Simulation summary

Compound; Space group; Case; Method; Result
Sr2HfTiSe6; P4mm; -; r²SCAN-L; density of states within about 0.2 eV of the Fermi level 0.161 states/eV per atom
WAl₅; R32; under uniaxial strain of +3.6% in the [1-100] direction, other dimensions fixed; hybrid DFT (HSE06); "density of states within about 0.2 eV of the Fermi level 0.242 states/eV per atom; energy relative to the unstrained cell 12.14 meV/atom; uniaxial stress, positive in tension 6.538 GPa"
MgScGa; P6₃/mmc; -; DFT (r2SCAN); density of states within about 0.2 eV of the Fermi level 0.206 states/eV per atom
WRu3; P63/mmc; -; r²SCAN+SOC; density of states within about 0.2 eV of the Fermi level 1.036 states/eV per atom
TiPt3Al5; Imm2; +3% uniaxial strain along [100]; DFT (r2SCAN); "density of states within about 0.2 eV of the Fermi level 0.526 states/eV per atom; energy relative to the unstrained cell 7.362 meV/atom; uniaxial stress, positive in tension 4.905 GPa"
L12 PdCu3; Pm-3m; -3% uniaxial strain along [111]; DFT (r2SCAN); "density of states within about 0.2 eV of the Fermi level 0.322 states/eV per atom; mean Fermi velocity 7.656 10⁵ m/s; energy relative to the unstrained cell 7.390 meV/atom; uniaxial stress, positive in tension -6.669 GPa"
Au; Im-3m; -; GW (G0W0 from PBE); "density of states within about 0.2 eV of the Fermi level 0.262 states/eV per atom; mean Fermi velocity 15.09 10⁵ m/s"
LaRu2P2; I4/mmm; (101) surface, 3.8 Å film; DFT (r2SCAN); density of states within about 0.2 eV of the Fermi level 0.986 states/eV per atom